Computed values

KCdBiBr6 (space group #149); r2SCAN; cell volume V (Z = 1): 328.0 Å³; volume per atom: 36.45 Å³
λ-lanthanum borate; PBEsol; cell volume V (Z = 4): 242.4 Å³; volume per atom: 12.12 Å³
KLaZr2O6 (space group #121); PET-MAD-S 1.6 (machine-learned potential); cell volume V: 276.8 Å³; number of atoms in the cell: 20
CsGaBr4 (space group Pnma); PET-OMAD-S (machine-learned potential); cell volume V: 902.2 Å³; number of formula units Z: 4
GeO2 (space group Pnma); r2SCAN (remark: doubtful: it relaxed to a cell whose proportions differ from the given one's by over 8%); cell volume V (Z = 4): 144.3 Å³; volume per atom: 12.03 Å³
LuScCl4Br2 (space group C2); r2SCAN+D3(BJ); cell volume V (Z = 2): 457.7 Å³
rock-salt lanthanum antimonide; LDA; cell volume V: 263.8 Å³; number of formula units Z: 4
ScZrGa4 (space group F-43m); r2SCAN; cell volume V (24 atoms): 409.6 Å³